DFT results

- Pd2AgRbF6 (Pmn2_1): DFT-r2SCAN density 5.77 g/cm³, energy above competing phases 22 meV/atom, cohesive energy 3.42 eV/atom
- Y2Ag2Mn3O10 (I4/mmm): PBE+U net moment 0.53 μB per atom